Computed values

When CsMgScS3 (Cmcm) (temperature: 600) is calculated with r²SCAN, the lattice thermal conductivity in its best direction at 600 K by the Boltzmann equation in r2SCAN is 1.60 W/(m K), the mean lattice thermal conductivity with one isotope of each element at 600 K by the Boltzmann equation in r2SCAN is 1.14 W/(m K), the share of the heat-carrying phonons' scattering that is by four-phonon collisions at 600 K by the Boltzmann equation in r2SCAN is 23.5 %, the free path beyond which half of the heat is carried at 600 K by the Boltzmann equation in r2SCAN is 3.3 nm, the lattice thermal conductivity along a at 600 K by the Boltzmann equation in r2SCAN is 1.60 W/(m K) and the lattice thermal conductivity along b at 600 K by the Boltzmann equation in r2SCAN is 0.47 W/(m K).